- Cu₂LaP₂ (space group I4/mmm, #139): PET-MAD-S 1.6 (machine-learned potential) volume of the unit cell (10 atoms) 171.0 Å³, volume per atom 17.10 Å³
- SnGe₂STe₂ (space group Imm2, #44): DFT-r2SCAN cell volume V 328.9 Å³, number of atoms in the cell 12
- WZr₄HfN₆ (space group Pm, #6): MACE-MPA-0 (machine-learned potential) cell volume (Z = 1) 142.2 Å³, volume per atom 11.85 Å³
- CdI2-type PtSe₂: optB88-vdW unit cell volume 64.02 Å³, number of formula units Z 1
- ZrSSe (space group P3m1, #156): PBE+D3(BJ) unit-cell volume (Z = 1) 68.83 Å³
- GaPtSi (space group R-3m, #166): DFT-r2SCAN cell volume V (hexagonal axes) 298.6 Å³, number of formula units Z 6
- Hf2ZrSnS8 (space group P1): MACE-MPA-0+D3(BJ) (machine-learned potential) unit cell volume (24 atoms) 525.3 Å³
- Na3CePu2Se6 (space group C2/m): r²SCAN+rVV10 unit cell volume (24 atoms) 641.3 Å³
- Co₂NiSi₆ (space group Immm, #71): DFT-PBE unit cell volume (18 atoms) 232.0 Å³, volume per atom 12.89 Å³
- In₁₈GeSb₆S₃₅ (space group Pm, #6): HSEsol volume of the unit cell 1394 Å³, number of atoms in the cell 60, volume per atom 23.23 Å³
- NaO (space group Immm, #71): PET-MAD-S 1.6+D3(BJ) (machine-learned potential) conventional cell volume (8 atoms) 100.3 Å³
- Ir₆YLuB₄ (space group P6/mmm, #191): DFT-PBE unit cell volume 161.6 Å³, number of atoms in the cell 12
- Cu₃P₂ (space group P4₂/nmc, #137): MACE-MPA-0 (machine-learned potential) unit cell volume (40 atoms) 635.5 Å³
- VInC₂ (space group P6₃mc, #186): PET-OMat-S+D3(BJ) (machine-learned potential) cell volume (8 atoms) 110.3 Å³, volume per atom 13.79 Å³
- W₃TaAgS₈ (space group P6₃/mmc, #194): DFT-r2SCAN unit cell volume (Z = 2) 508.0 Å³
- ZnCu₃S₄ (space group P3m1, #156): MACE-MPA-0 (machine-learned potential) conventional cell volume (Z = 1) 148.6 Å³